Computed values

Formula & Symmetry & Method & Remark & Result \\
\hline
La3ScO6 & Ia-3 & DFT-r2SCAN & - & magnetic moment per formula unit 0.00 μB \\
triclinic Pb$_7$Cr$_8$SnO$_{32}$ & P1 & DFT-r2SCAN & - & total magnetic moment 0.00 μB per formula unit \\
MnV2O5 & P1 & r2SCAN+U & - & magnetic moment 7.00 μB/formula unit \\
tetragonal Pr$_2$BeSb$_4$ & P-4m2 & DFT-r2SCAN & 4f moments left out & net magnetic moment 0.00 μB per formula unit \\
triclinic Cu$_2$Ge$_2$MoTe$_5$ & P1 & r2SCAN+rVV10 & - & magnetic moment 0.00 μB per formula unit \\
L21 Fe$_2$MnSi & - & AM05 & in its own antiferromagnetic order & magnetic moment 0.00 μB/formula unit \\
CdCl2-type NiI$_2$ & - & DFT-PBE & not the ground state & total magnetic moment 2.00 μB per formula unit \\
orthorhombic Ce$_2$SeS$_2$ & Immm & r2SCAN+rVV10 & - & magnetic moment 0.00 μB per formula unit \\